formula & symmetry & case & theory & remark & result \\
\hline
hexagonal Zr₅Zn₃In & P6₃/mcm & - & r2SCAN & - & net magnetic moment μ 0.00 μB per atom \\
cubic MgCeNi₄ & F4̄3m & point defect Cu_Ni, 1 in every 32 substituted & r2SCAN & - & substitutional energy 0.34 eV \\
InGa2N3 & Cmc21 & V on Ga's site & HSE06 & further charges may be stable & (+2/+1) level relative to the valence band maximum 1.01 eV; (+2/+1) level's depth below the conduction band minimum 1.15 eV; (+1/0) level relative to the valence band maximum 1.83 eV; (+1/0) level's depth below the conduction band minimum 0.33 eV \\
tetragonal La₅Fe₂Cu & I4/mcm & - & r2SCAN & - & La 5d orbital occupancy per atom 2.4; centre of gravity of the occupied La 5d states with respect to the Fermi energy -1.37 eV; La 4f orbital occupancy per atom 0.2; centre of gravity of the occupied La 4f states with respect to the Fermi energy -0.97 eV; Fe 3d orbital occupancy per atom 6.7; centre of gravity of the occupied Fe 3d states with respect to the Fermi energy -2.31 eV \\
orthorhombic CsBeUSe₃ & Cmcm & - & r2SCAN+rVV10 & - & energy above hull (E_hull) 53 meV per atom; cohesive energy of the solid 4.47 eV/atom; ρ 5.66 g/cm³; spin-orbit-corrected formation energy per atom -1.324 eV/atom \\
orthorhombic La₇Sn₃N₂ & Cmmm & - & r2SCAN, with independent particles & - & k (film, λ = 193 nm) 1.90; film refractive index at 193 nm 1.02; absorber thickness for OD = 3 at λ = 193 nm 59 nm \\
tetragonal CaFeBN & P4/nmm & - & r2SCAN & - & Fe 3d orbital occupancy per atom 6.8; centre of gravity of the occupied Fe 3d states with respect to the Fermi energy -2.22 eV; B 2p orbital occupancy per atom 2.2; centre of gravity of the occupied B 2p states with respect to the Fermi energy -4.41 eV; N 2p orbital occupancy per atom 4.4; centre of gravity of the occupied N 2p states with respect to the Fermi energy -4.00 eV \\
Cu$_{3}$Sn & P6$_{3}$/mmc, hexagonal & Re at the Sn position, 1/6 substitution & r2SCAN+SOC & - & density of states N(E) averaged over approximately E_F ± 0.4 eV 0.368 states/eV per atom \\